BaFeTe$_{3}$ (P1)
functional: DFT-r2SCAN
cell volume V: 2809 Å³
number of atoms in the cell: 80

Ge$_{9}$Sn$_{5}$ (R3m)
functional: DFT-r2SCAN
cell volume V (hexagonal axes, 42 atoms): 1139 Å³

ordered AsSe$_{1.5}$S$_{0.5}$ (Cm)
functional: HSE06+D3
cell volume V: 591.8 Å³
number of atoms in the cell: 24

AgCuTeO (P4/nmm)
functional: DFT-r2SCAN
cell volume V: 154.7 Å³
number of formula units Z: 2

ZrTiV$_{4}$Mo$_{6}$ (C2/m)
functional: SevenNet-0 (machine-learned potential)
cell volume V (24 atoms): 373.0 Å³
volume per atom: 15.54 Å³

La$_{5}$Co (C2/m)
functional: DFT-r2SCAN
cell volume V (Z = 2): 392.3 Å³

ordered In$_{0.75}$Al$_{0.25}$As (P3m1)
functional: DFT (LDA)
cell volume V: 209.3 Å³
number of atoms in the cell: 8
volume per atom: 26.16 Å³

Ba$_{2}$BiMgO$_{6}$ (Fm$\bar{3}$m)
functional: r²SCAN+rVV10
cell volume V (40 atoms): 574.0 Å³
volume per atom: 14.35 Å³

LuCuGe (P6$_{3}$/mmc)
functional: DFT-HSE06
cell volume V (Z = 2): 110.1 Å³

MnNiP$_{2}$O$_{8}$ (P2$_{1}$/m)
functional: PBE+U
cell volume V: 269.3 Å³
number of formula units Z: 2

CaMg2As2 (P-3m1)
functional: DFT (LDA)
cell volume V: 110.6 Å³
number of formula units Z: 1

YSb$_{5}$O$_{12}$ (R$\bar{3}$m)
functional: DFT-r2SCAN
cell volume V (hexagonal axes): 731.7 Å³
number of formula units Z: 3

Li$_{2}$PbCl$_{6}$ (P$\bar{3}$1m)
functional: r²SCAN+rVV10
cell volume V (9 atoms): 196.7 Å³

monoclinic cerium disulfide
functional: DFT-r2SCAN
cell volume V (Z = 4): 270.4 Å³
volume per atom: 22.53 Å³

Sc$_{5}$P$_{4}$S (I4/mmm)
functional: DFT-r2SCAN
cell volume V (Z = 2): 371.5 Å³

La$_{4}$ZnNi$_{3}$O$_{10}$ (P$\bar{1}$)
functional: DFT-PBEsol
remark: doubtful
cell volume V (18 atoms): 223.2 Å³